Computed values

IrRh$_2$Y in R$\bar{3}$m by DFT (r2SCAN) → Y 4d PDOS at E$_F$ (states/eV/Y atom) 0.33, Rh 4d PDOS at E$_F$ (states/eV/Rh atom) 0.85, Ir 5d PDOS at E$_F$ (states/eV/Ir atom) 1.29
Zn$_2$PdTi$_3$ in Pmmm by DFT (r2SCAN) → Ti 3d PDOS at E$_F$ (states/eV/Ti atom) 0.94, Pd 4d PDOS at E$_F$ (states/eV/Pd atom) 0.22, Zn 3d PDOS at E$_F$ (states/eV/Zn atom) 0.017
Ni$_4$Ti$_2$ZrAs$_4$ in Pm by DFT (r2SCAN) → Zr 4d PDOS at E$_F$ (states/eV/Zr atom) 0.26, Ti 3d PDOS at E$_F$ (states/eV/Ti atom) 0.47, Ni 3d PDOS at E$_F$ (states/eV/Ni atom) 0.19, As 4s PDOS at E$_F$ (states/eV/As atom) 0.006, As 4p PDOS at E$_F$ (states/eV/As atom) 0.069
In$_2$Ba$_3$ in I4/mmm by DFT (r2SCAN) → Ba 5d PDOS at E$_F$ (states/eV/Ba atom) 0.35, In 5s PDOS at E$_F$ (states/eV/In atom) 0.040, In 5p PDOS at E$_F$ (states/eV/In atom) 0.38
Zn$_3$IrNi$_2$Zr$_3$ in P$\bar{6}$2m by DFT (r2SCAN) → Zr 4d PDOS at E$_F$ (states/eV/Zr atom) 0.99, Ni 3d PDOS at E$_F$ (states/eV/Ni atom) 0.35, Ir 5d PDOS at E$_F$ (states/eV/Ir atom) 0.37, Zn 3d PDOS at E$_F$ (states/eV/Zn atom) 0.013
InHf$_8$ in I4/mmm by DFT (r2SCAN) → Hf 5d PDOS at E$_F$ (states/eV/Hf atom) 0.77, In 5s PDOS at E$_F$ (states/eV/In atom) 0.071, In 5p PDOS at E$_F$ (states/eV/In atom) 0.27
IrTi$_2$ in I4/mmm by DFT (r2SCAN) → Ti 3d PDOS at E$_F$ (states/eV/Ti atom) 0.38, Ir 5d PDOS at E$_F$ (states/eV/Ir atom) 0.16
tetragonal EuScIn6 in P4/mmm by DFT (r2SCAN) → Eu 5d PDOS at E$_F$ (states/eV/Eu atom) 0.49, Eu 4f PDOS at E$_F$ (states/eV/Eu atom) 0.39, Sc 3d PDOS at E$_F$ (states/eV/Sc atom) 0.82, In 5s PDOS at E$_F$ (states/eV/In atom) 0.080, In 5p PDOS at E$_F$ (states/eV/In atom) 0.25
AlZn$_3$Ba$_3$ in Cmcm by DFT (r2SCAN) → Ba 5d PDOS at E$_F$ (states/eV/Ba atom) 0.73, Zn 3d PDOS at E$_F$ (states/eV/Zn atom) 0.006, Al 3p PDOS at E$_F$ (states/eV/Al atom) 0.45
ZnMnTa in R$\bar{3}$m by DFT (r2SCAN) → Ta 5d PDOS at E$_F$ (states/eV/Ta atom) 0.76, Mn 3d PDOS at E$_F$ (states/eV/Mn atom) 0.65, Zn 3d PDOS at E$_F$ (states/eV/Zn atom) 0.016
Pt$_9$Fe$_2$Nb in P4/mmm by DFT (r2SCAN) → Nb 4d PDOS at E$_F$ (states/eV/Nb atom) 0.29, Fe 3d PDOS at E$_F$ (states/eV/Fe atom) 0.64, Pt 5d PDOS at E$_F$ (states/eV/Pt atom) 0.48
Zn$_3$PtSc$_4$ in P4/mmm by DFT (r2SCAN) → Sc 3d PDOS at E$_F$ (states/eV/Sc atom) 0.96, Pt 5d PDOS at E$_F$ (states/eV/Pt atom) 0.19, Zn 3d PDOS at E$_F$ (states/eV/Zn atom) 0.019